crystal, space group, system, functional, remark, result
BiRu2O6, P-31m, -, r2SCAN, -, ΔE_hull 28 meV atom⁻¹; crystal binding energy relative to isolated atoms 4.71 eV atom⁻¹; density 7.31 g/cc; formation enthalpy with spin-orbit coupling -1.110 eV atom⁻¹
LiSr2Co2N3, C2/c, -, r2SCAN, -, energy offset ΔE to the next same-spin valence band 0.07 eV
Ba4In2Te2S5, P4/mbm, Te 3d5/2 core level, HSE06, -, core-level binding energy referenced to the VBM 568.62 eV
La3Ag2In7, R-3m, -, r2SCAN, -, DOS at E_F 0.41 per eV per atom
Ag5Ga, C2/m, -, r2SCAN, -, modulus of rigidity 21.8 GPa; modulus of elasticity in tension 61.1 GPa; Poisson's ratio ν 0.40; density 9.89 g/cc; B 101 GPa; universal elastic anisotropy (A_U) 4.0
LiBaSr2Sc2GaAs2O5, I-4m2, -, r2SCAN, -, "lightest principal electron mass 0.30 mₑ; maximum directional electron effective mass 2.86 mₑ; energy of the next band above the CBM at the same k-point, relative to the CBM 0.14 eV; smallest splitting between the lowest and next conduction bands near the conduction band minimum 0.03 eV; magnitude of the exchange splitting of the conduction band edge 0.00 eV; hole effective mass in the lightest direction 0.43 mₑ"
K4NaCd3F12, Im-3m, -, r2SCAN, -, T_MF 134 K
Y3ScO6, Ia-3, Pm dopant on an Y site, r2SCAN with HSE06 band edges, -, unpaired electron count excluding 4f shells at charge 0 0.00; unpaired electron count excluding 4f shells at charge -1 1; unpaired electron count excluding 4f shells at charge -2 0.00
CdZnTeSe, R3m, at a temperature of 300 K, r2SCAN+rVV10, -, cutoff frequency for 50% of the phonon heat transport in 100 nm grains 44 cm⁻¹; cutoff frequency for 90% of the phonon heat transport in 100 nm grains 96 cm⁻¹
lanthanum oxytelluride (102) [I4/mmm] on barium titanate (100) [P4mm], -, -, r2SCAN+rVV10, -, ideal work of separation (W_sep) 1.69 J/m2; shortest interfacial contact distance 1.86 angstrom; interfacial dipole -1.20 eV
double perovskite MgLa2GeO6, -, -, G0W0+BSE, doubtful, E_b^exc of the direct-exciton ground state 0.574 eV; energy of the lowest optically active exciton 6.414 eV; BSE refractive index at 589 nm 2.070
C14 Mg2Lu, P63/mmc, "(10-10) surface, 5.1 Å film", r2SCAN, -, surface energy 1.00 J/m2
C4H5N2O3P, P21/c, -, r2SCAN+rVV10, -, average QTAIM atomic volume of C 9.8 Å^3; average QTAIM atomic volume of H 3.9 Å^3; average QTAIM atomic volume of P 3.4 Å^3; average QTAIM atomic volume of O 18.5 Å^3; average QTAIM atomic volume of N 15.4 Å^3
Ca3PtZn8, R-3m, -, r2SCAN, -, Ca-3d N(E_F) per eV per Ca atom 0.56; Pt-5d N(E_F) per eV per Pt atom 0.20; Zn-3d N(E_F) per eV per Zn atom 0.008
In2Ga4PAs5, P3m1, -, HSE06, -, formation enthalpy -0.40 eV atom⁻¹
V3Ru, Cmcm, on the lattice of Ti3Ru, r2SCAN, -, N(E) within ~0.2 eV of E_F 0.707 states/eV per atom